Simulation summary

- MgCuGa (P-62m): PET-OMat-S (machine-learned potential) formation enthalpy -0.16 eV atom⁻¹
- CoSi2 (111)/AgGaS2 (110) stack: r²SCAN+rVV10 closest atomic contact across the interface 2.27 Å, interface dipole 0.55 eV
- Zn2Cd2SSeTe2 (C2), superlattice, 1/1 stacking: PET-MAD-S 1.6+D3(BJ) (machine-learned potential) volume 27.1 Å³ per atom
- Pd2InGe (P21/m): DFT (r2SCAN) unscreened Drude plasma energy 6.15 eV, lowest bare plasma energy over all polarisations 4.94 eV, lowest-energy plasmon 11.70 eV, −ε′/ε″ (633 nm) 0.56, percentage of solar radiation absorbed by an opaque slab 33 %, visible light transmission (VLT) through a 10 nm film 32 %
- silver dimolybdate (P-1), Nb atom occupying a Mo lattice site, Wyckoff position 2i (0.24, 0.73, 0.04): r²SCAN with HSE06 band edges acceptor ionization energy (0/-) 0.91 eV, (0/-) defect level below the bottom of the conduction band 2.17 eV
- Y3Ga2Al2N7 (R3m): r²SCAN+SOC CBM effective mass 0.36 m_0
- AgPbZnCl5 (C2/c): r²SCAN+rVV10 energy above the convex hull 75 meV per atom, cohesive energy per atom 2.99 eV atom⁻¹, mass per unit volume 4.19 g cm⁻³, formation energy E_f calculated with spin–orbit coupling (SOC) -1.135 eV atom⁻¹
- CuPt3O8 (R-3m): r²SCAN+U+rVV10 3d-projected local density of states at the Fermi level per eV per copper atom 0.006, 5d-projected local density of states at the Fermi level per eV per platinum atom 0.015, 2p-projected local density of states at the Fermi level per eV per oxygen atom 0.008
- 6H-zinc sulfide, biaxially strained by +2% in the (10-10) plane: PBEsol0 theoretical direct band gap 3.616 eV; vs measured: unstrained ZnS (6H, P63mc): band gap = 3.84 eV
- HfH2 (101)/ScAl3N4 (010) [wurtzite (11-20)] stack: r²SCAN+rVV10 closest atomic contact across the interface 2.06 Å, interface dipole 0.697 eV
- SrLa3In4 (P4/mmm): DFT (r2SCAN) bulk resistivity times mean free path along the axis where the product is largest 24.6 ×10⁻¹⁶ Ω m²
- MoCrP2 (P63/mmc): DFT (r2SCAN) single-crystal elastic constant C11 224 GPa, single-crystal elastic constant C12 56.9 GPa, single-crystal elastic constant C13 102 GPa, single-crystal elastic constant C33 294 GPa, single-crystal elastic constant C44 156 GPa
- Mg7In4 (P-6m2): DFT (r2SCAN) volume 23.4 Å³ per atom
- Na3NpO4(OH)2·2H2O (P21/c): DFT (r2SCAN) formation enthalpy -1.73 eV atom⁻¹
- LaPdGa (P-62m), In atom occupying a Pd lattice site (next to 3 Ga and 6 La), 16.7% In doping: r²SCAN+SOC density of states within about 0.4 eV of the Fermi energy 0.596 states/eV per atom
- Ni8As2P (C2/m): DFT (r2SCAN) interband imaginary permittivity ε″ at 3 eV 11, interband imaginary permittivity ε″ at 5 eV 6.9
- CoRh5Al6 (Immm): DFT (r2SCAN) EFG tensor eigenvalue Vzz for Co -0.79 ×10²¹ V/m², ηQ(Co) 0.61, magnitude of the Co quadrupole coupling constant 8.06 MHz, highest-frequency Co NQR line 1.66 MHz
- alpha-NaFeO2-type SrHfN2: r²SCAN+rVV10 total magnetic moment per atom 0.00 μB per atom
- Cu4Ga3AlSe8 (P1): DFT (r2SCAN) electron–LO-phonon coupling constant αe 0.155, e⁻ polaron binding energy 5.0 meV, effective mass of the electron polaron 0.11 m_0, hole Fröhlich parameter αh 0.333, polaron binding energy for holes 11 meV, mean polar LO phonon energy 32 meV
- C3H8S2 (P21/c): r²SCAN+rVV10 shifted to the HSE06 gap index of refraction at 589 nm almost perpendicular to the ab-plane 1.73, b-axis refractive index at 589 nm 1.75, index of refraction at 5° to the a-axis for a wavelength of 589 nm 1.82
- Y7Zn2Te2 (Imm2): DFT (r2SCAN) density of states at the Fermi level 0.68 per eV per atom
- MgSSe (Se fraction 0.4375)/CdMgSe (Cd fraction 0.5), strained to InP (001): HSE06 + SOC Ec(Cd0.5Mg0.5Se) - Ec(MgS0.5625Se0.4375) -0.794 eV, Ev(MgS0.5625Se0.4375) - Ev(Cd0.5Mg0.5Se) -0.692 eV, theoretical band gap Eg of MgS0.5625Se0.4375 3.81 eV, theoretical band gap Eg of Cd0.5Mg0.5Se 2.33 eV
- germanium-tellurium-selenium glass (40 at.% Ge, 37 at.% Te and 23 at.% Se): r²SCAN+rVV10 (remark: a learned potential made the glass) dens. 5.08 g cm⁻³
- MgPd8P2 (C2/m): DFT (r2SCAN) unscreened Drude plasma energy 4.02 eV, lowest bare plasma energy over all polarisations 3.62 eV, lowest-energy plasmon 15.46 eV, −ε′/ε″ (633 nm) 0.24, percentage of solar radiation absorbed by an opaque slab 39 %, visible light transmission (VLT) through a 10 nm film 28 %